Simulation summary

Q: What does DFT (r2SCAN) give for Y2SnSbTe2 (P-4m2)?
A: The magnetic moment is 0.00 μB/formula unit.

Q: What does hybrid DFT (HSE06) give for BaCu2SnS4 (P3121)?
A: The magnetic moment is 0.00 μB/formula unit.

Task: estimate the DFT (LDA) result for CrPt5P (No. 123).
Answer: magnetic moment 3.19 μB/formula unit

Task: estimate the WC result for Mn2FeIn (No. 123) (remark: another spin order may be lower).
Answer: magnetic moment 7.42 μB/formula unit

Q: What does DFT (r2SCAN) give for Tb4N2Se3 (No. 12) (remark: 4f moments left out)?
A: The magnetic moment is 0.00 μB/formula unit.

Q: What does HLE16 give for trirutile-type nickel tantalate (remark: other calculations of this phase find no net moment)?
A: The magnetic moment is 2.00 μB/formula unit.

Q: What does v2-sregTM give for Ba2RuTlO6 (No. 225) (remark: not the ground state)?
A: The magnetic moment is 3.00 μB/formula unit.

Q: What does r2SCAN+rVV10 give for YbSiBr6 (No. 148)?
A: The magnetic moment is 0.00 μB/formula unit.

Q: What does DFT (r2SCAN) give for LaTmS2 (No. 166) (remark: 4f moments left out)?
A: The magnetic moment is 0.00 μB/formula unit.

Task: estimate the DFT (PBE) result for Rb2ScBr3Cl2 (No. 42).
Answer: magnetic moment 0.00 μB/formula unit

Task: estimate the DFT (r2SCAN) result for Fe4RhSn (No. 123).
Answer: magnetic moment 0.00 μB/formula unit

Q: What does DFT (r2SCAN) give for Gd4BiSbS4 (No. 123) (remark: another spin order may be lower)?
A: The magnetic moment is 27.55 μB/formula unit.